Simulation summary

Task: estimate the the learned potential PET-MAD, at its own relaxed structure and not DFT's result for LaAsS3 (No. 9).
Answer: volume after relaxation with a machine learning potential 23.52 A^3/atom, ML-potential energy of formation for structures optimised with the same potential -1.328 eV atom⁻¹ and ΔE_MLIP vs. competing phases (all phases MLIP-relaxed) 38 meV per atom

Task: estimate the the learned potential PET-MAD, at its own relaxed structure and not DFT's result for Sc2WN4 (No. 62).
Answer: volume after relaxation with a machine learning potential 13.09 A^3/atom, ML-potential energy of formation for structures optimised with the same potential -1.465 eV atom⁻¹ and ΔE_MLIP vs. competing phases (all phases MLIP-relaxed) -29 meV per atom

Q: What does the learned potential PET-MAD, at its own relaxed structure and not DFT's give for Ta2Pt3Te2 (No. 11)?
A: The volume after relaxation with a machine learning potential is 20.97 A^3/atom, the ML-potential energy of formation for structures optimised with the same potential is -0.502 eV atom⁻¹ and the ΔE_MLIP vs. competing phases (all phases MLIP-relaxed) is 139 meV per atom.

Q: What does the learned potential PET-MAD, at its own relaxed structure and not DFT's give for Y2NbRu2 (No. 15)?
A: The volume after relaxation with a machine learning potential is 21.47 A^3/atom, the ML-potential energy of formation for structures optimised with the same potential is -0.324 eV atom⁻¹ and the ΔE_MLIP vs. competing phases (all phases MLIP-relaxed) is 59 meV per atom.